First-principles data

We ran the study of adsorption in HSE06 (starting from r2SCAN's structures) on a (10-11)-oriented surface of trigonal ReAu5Bi3Sb9 (P-3) and found that its COOH adsorption energy (HSE06) is -0.77 eV, its HCOO adsorption energy (HSE06) is -0.97 eV and its adsorption energy of COOH relative to that of HCOO at the HSE06 level is 0.20 eV.